* Al in I4/mmm: r²SCAN unit cell volume 31.80 Å³, number of atoms in the cell 2, volume per atom 15.90 Å³
* CsCl-type CuZr: PBE cell volume 34.93 Å³, number of atoms in the cell 2
* InGaSb2 in P4/mmm: MACE-MPA-0 (machine-learned potential) volume of the unit cell (4 atoms) 105.9 Å³, volume per atom 26.48 Å³
* ZrCuAg2 in I-4m2: EAM (force field) unit cell volume (8 atoms) 138.3 Å³
* Ba2PCl in R-3m: PET-OMAD-S (machine-learned potential) cell volume V (hexagonal axes) 410.3 Å³, number of formula units Z 3
* Ta3Te5Se in Cm: r2SCAN+D3(BJ) unit cell volume (Z = 2) 464.4 Å³
* LiBeGa4As5 in I-4: HSEsol unit cell volume (22 atoms) 436.7 Å³
* V2TlO4 in Pnma: PBE+U cell volume V (28 atoms) 397.9 Å³
* LuAgTe2 in P-3m1: r²SCAN cell volume V 112.2 Å³, number of formula units Z 1
* La2Se3 in Pnma: r²SCAN volume of the conventional unit cell 568.4 Å³, number of formula units Z 4
* AlGaS2Se in Cc: PBEsol volume of the unit cell (20 atoms) 486.2 Å³
* Y3InN in Pm-3m: LDA unit-cell volume (5 atoms) 104.3 Å³